Sn3Bi12S19Cl2 (space group Cm), middle pair
functional: LAK
remark: doubtful: it includes the strain energy of another functional's geometry
pair interaction energy (negative = attractive): 0.432 eV

Ga$_{8}$As$_{5}$SeSb$_{2}$ (space group C2, no. 5), two widely spaced dopants
functional: r2SCAN meta-GGA
remark: doubtful
pair interaction energy (negative = attractive): 0.067 eV